Computed values

KPt₂Te₃ (No. 166) / r²SCAN+rVV10 / ΔE_hull: 0.0 meV/atom / energy of cohesion: 4.09 eV per atom / density ρ: 7.67 g/cm3 / SOC-corrected formation energy: -0.604 eV per atom
NiRh₄ZnIn₂ (No. 123) / r2SCAN meta-GGA / EFG Vzz (Ni): 2.05 ×10²¹ V/m² / ηQ(Ni): 0.00 / size of the Ni NMR quadrupolar coupling CQ: 8.02 MHz / max. NQR freq. (Ni): 4.01 MHz / EFG Vzz (Rh): 1.43 ×10²¹ V/m² / ηQ(Rh): 0.47